Calculated properties

DFT-PBEsol run on Cd₄PdNi₂ [No. 139] finished: volume of the conventional unit cell (Z = 2) = 222.8 Å³
r2SCAN+SOC run on W2IrPt [Pmm2] finished: unit cell volume = 60.08 Å³, number of formula units Z = 1
r2SCAN+rVV10 run on CuRhBa₂ [No. 194] finished: cell volume V = 275.8 Å³, number of atoms in the cell = 8, volume per atom = 34.47 Å³
r2SCAN+rVV10 run on SbN₉ [No. 2] finished: cell volume V (20 atoms) = 282.2 Å³
r2SCAN+rVV10 run on NiSrN [No. 62] finished: cell volume V = 211.1 Å³, number of formula units Z = 4
r2SCAN+U run on V₂Fe₂O₅F₃ [No. 6] finished: unit cell volume (Z = 1) = 129.0 Å³
MACE-MPA-0 (machine-learned potential) run on Nb₂Ti [No. 139] finished: unit cell volume = 108.5 Å³, number of atoms in the cell = 6, volume per atom = 18.08 Å³
DFT (r2SCAN) run on Ru₃ReNb₄ [No. 229] finished: cell volume V = 253.9 Å³, number of atoms in the cell = 16